Compound  Symmetry  Method  Result
Al4Au3Sr2As  P-4m2  PBEsol  cell volume (Z = 1) 209.3 Å³
Er2O2Te  C2/c  r2SCAN  cell volume 375.6 Å³; number of atoms in the cell 20